Q: What does PET-OMat-S (machine-learned potential) give for PbHgS2 (space group P3m1)?
A: The c44 is 10.73 GPa, the Poisson's ratio (Hill) is 0.354, the polycrystalline longitudinal sound velocity is 2.939 km/s, the S-wave velocity of the polycrystalline material is 1.396 km/s and the Debye characteristic temperature from elastic data is 154.6 K.

Q: What does PET-MAD-S 1.6+D3(BJ) (machine-learned potential) give for RbRhSe2 (space group R3m)?
A: The c44 is 31.96 GPa, the Poisson's ratio (Hill) is 0.276, the polycrystalline longitudinal sound velocity is 4.098 km/s, the S-wave velocity of the polycrystalline material is 2.279 km/s and the Debye characteristic temperature from elastic data is 263.3 K.